crystal  symmetry  method  result
TaPd4Au3  #12  r2SCAN meta-GGA  average QTAIM charge of Ta 1.70 e; average QTAIM charge of Pd -0.18 e; average QTAIM charge of Au -0.32 e
BaAg2AlS4  #23  r2SCAN meta-GGA  average QTAIM charge of Ag 0.45 e; average QTAIM charge of Ba 1.51 e; average QTAIM charge of Al 2.34 e; average QTAIM charge of S -1.19 e
MnPd14Ga  P4/mmm  r2SCAN meta-GGA  average QTAIM charge of Mn 0.98 e; average QTAIM charge of Pd -0.12 e; average QTAIM charge of Ga 0.73 e
Ca2Ag9Sn  #166  r2SCAN meta-GGA  average QTAIM charge of Ca 1.39 e; average QTAIM charge of Ag -0.30 e; average QTAIM charge of Sn -0.06 e
Ti2Nb4In3C3  C2/c  r2SCAN meta-GGA  average QTAIM charge of Ti 1.45 e; average QTAIM charge of Nb 1.22 e; average QTAIM charge of In -0.64 e; average QTAIM charge of C -1.96 e
FrRbTe  #62  r²SCAN+rVV10  average QTAIM charge of Fr 0.73 e; average QTAIM charge of Rb 0.75 e; average QTAIM charge of Te -1.47 e
Mg2Ag2Zn15  #166  r2SCAN meta-GGA  average QTAIM charge of Mg 1.60 e; average QTAIM charge of Ag -0.41 e; average QTAIM charge of Zn -0.16 e
Y3Ir4P4  #71  r2SCAN meta-GGA  average QTAIM charge of Y 1.82 e; average QTAIM charge of Ir -0.87 e; average QTAIM charge of P -0.49 e
Y3Ni3Zn  #63  r2SCAN meta-GGA  average QTAIM charge of Y 1.48 e; average QTAIM charge of Ni -1.30 e; average QTAIM charge of Zn -0.53 e
LaCoAl6  #123  r2SCAN meta-GGA  average QTAIM charge of La 1.29 e
C24H20BRb  I-42m  r²SCAN+rVV10  average QTAIM charge of Rb 0.84 e; average QTAIM charge of B 1.99 e; average QTAIM charge of C -0.15 e; average QTAIM charge of H 0.04 e
HfPd8Sb2  #71  r2SCAN meta-GGA  average QTAIM charge of Hf 1.86 e; average QTAIM charge of Pd -0.37 e; average QTAIM charge of Sb 0.55 e
Tl3IBrF  #11  r²SCAN+rVV10  average QTAIM charge of Tl 0.68 e; average QTAIM charge of I -0.60 e; average QTAIM charge of Br -0.65 e; average QTAIM charge of F -0.80 e
Sr2CuGa7  P-4m2  r2SCAN meta-GGA  average QTAIM charge of Sr 1.36 e; average QTAIM charge of Cu -0.34 e; average QTAIM charge of Ga -0.34 e
Sr2NH  #166  r2SCAN meta-GGA  average QTAIM charge of Sr 1.39 e; average QTAIM charge of N -1.99 e; average QTAIM charge of H -0.80 e
K3Ag3HgBr8  #166  r²SCAN+rVV10  average QTAIM charge of K 0.83 e; average QTAIM charge of Ag 0.54 e; average QTAIM charge of Hg 0.76 e; average QTAIM charge of Br -0.61 e
Na2Np2O7  P21/c  r²SCAN+U  average QTAIM charge of Na 0.91 e; average QTAIM charge of Np 2.85 e; average QTAIM charge of O -1.07 e
Ta4AlC3  P63/mmc  r2SCAN meta-GGA  average QTAIM charge of Ta 1.47 e; average QTAIM charge of Al -0.09 e; average QTAIM charge of C -1.93 e
KPb2NpBr8  P2/m  r²SCAN+U  average QTAIM charge of K 0.85 e; average QTAIM charge of Pb 1.24 e; average QTAIM charge of Np 2.01 e; average QTAIM charge of Br -0.67 e
La2YAlO  P4/mmm  r2SCAN meta-GGA  average QTAIM charge of La 1.04 e; average QTAIM charge of Y 1.27 e; average QTAIM charge of Al -1.82 e; average QTAIM charge of O -1.52 e
SrPt2In2  #12  r2SCAN meta-GGA  average QTAIM charge of Sr 1.45 e; average QTAIM charge of Pt -1.13 e; average QTAIM charge of In 0.40 e
CaLaCuGe3  #69  r2SCAN meta-GGA  average QTAIM charge of Ca 1.41 e; average QTAIM charge of La 1.47 e; average QTAIM charge of Cu -0.41 e; average QTAIM charge of Ge -0.82 e
Zr4CuAs  P4/mcc  r2SCAN meta-GGA  average QTAIM charge of Zr 0.75 e; average QTAIM charge of Cu -1.50 e; average QTAIM charge of As -1.49 e
Co(IO3)2·4H2O  #14  r²SCAN+rVV10  average QTAIM charge of Co 1.46 e; average QTAIM charge of H 0.64 e; average QTAIM charge of I 2.68 e; average QTAIM charge of O -1.19 e
Sc4Ni3Si  #25  r2SCAN meta-GGA  average QTAIM charge of Sc 1.49 e; average QTAIM charge of Ni -1.50 e; average QTAIM charge of Si -1.49 e
La3RuGe  #6  r2SCAN meta-GGA  average QTAIM charge of La 1.13 e; average QTAIM charge of Ru -1.51 e; average QTAIM charge of Ge -1.89 e
Ba3MoN4  #61  r2SCAN meta-GGA  average QTAIM charge of Ba 1.42 e; average QTAIM charge of Mo 2.06 e; average QTAIM charge of N -1.58 e
Sr2GaGe3  #8  r2SCAN meta-GGA  average QTAIM charge of Sr 1.35 e; average QTAIM charge of Ga -0.38 e; average QTAIM charge of Ge -0.77 e
Hf4RhAu  P4/mmm  r2SCAN meta-GGA  average QTAIM charge of Hf 0.79 e; average QTAIM charge of Rh -1.68 e; average QTAIM charge of Au -1.47 e
C11H19N4O4P  #2  r²SCAN+rVV10  average QTAIM charge of C 0.18 e; average QTAIM charge of H 0.20 e; average QTAIM charge of P 3.87 e; average QTAIM charge of O -1.52 e; average QTAIM charge of N -0.86 e
defect chalcopyrite CdGa2Se4  -  r²SCAN+rVV10  average QTAIM charge of Cd 0.80 e; average QTAIM charge of Ga 1.07 e; average QTAIM charge of Se -0.74 e
Ta5VMn4  P4/mmm  r2SCAN meta-GGA  average QTAIM charge of Ta 0.53 e; average QTAIM charge of V 0.31 e; average QTAIM charge of Mn -0.74 e